Computed values

CHGNet 0.3.0+D3(BJ) (machine-learned potential) predicts that LiSO3F (space group C2/m) (-0.75% biaxial strain in the (001) plane) has a lowest optical-branch frequency at the BZ center (negative for an imaginary mode) of 71.29 cm^-1.
r2SCAN+rVV10 predicts that CmTlPo2 (space group R-3m) has a total magnetic moment of 0.00 μB per formula unit.
r²SCAN predicts that Pd3AuSn (space group Cmcm) has a volume-normalized absorption cross section of a small nanosphere in water (400–700 nm) of 21 μm²/μm³ and a volume-normalized absorption cross section of a small nanosphere in water (700–1350 nm) of 5.1 μm²/μm³.
HSE gives Ga3AlPN2As (space group Pm, #6) a computed band-gap energy of 0.61 eV.
r²SCAN predicts that Pd8Cu2In (space group C2/m) has a PDOS(E_F) of palladium 4d orbitals per eV per atom of Pd of 0.77, a PDOS(E_F) of copper 3d orbitals per eV per atom of Cu of 0.20, a PDOS(E_F) of indium 5s orbitals per eV per atom of In of 0.069 and a PDOS(E_F) of indium 5p orbitals per eV per atom of In of 0.18.
r²SCAN gives Ti8TaNb6 (space group R-3, #148) a fractional change in magnetic moment per fractional change in volume of 14.3 and a bulk modulus of 127 GPa.
r²SCAN gives Na3MnOS3 (space group Cmc21, #36) a minimum manganese–oxygen bond distance d_min of 1.65 angstrom, a minimum manganese–sulfur bond distance d_min of 2.11 angstrom and a minimum sodium–oxygen bond distance d_min of 2.27 angstrom.
r2SCAN+D3(BJ)-ATM gives Y4Ag4Se3STe4 (space group Pm) a hole eff. mass (directional harmonic avg.) of 0.807 m_e.